The (001) surface plane of CaTm₂Se₄ (Pnma) was studied in the study of adsorption in HSE06+D4 (starting from r²SCAN's structures), where its adsorption energy of oxygen from HSE06 with the D4 dispersion correction equals 0.81 eV, its adsorption energy of sulfur from HSE06 with the D4 dispersion correction equals 0.06 eV and its HSE06+D4 adsorption energy difference (O minus S) equals 0.745 eV.